We ran r2SCAN+rVV10 on interstitial Ag in CdIn10SnTe12Se6 (P1) and found that its volume change on inserting one Ag atom is 28.1 Å³ and its net spin moment change of the simulation cell after inserting one silver atom is 0.93 Bohr magnetons.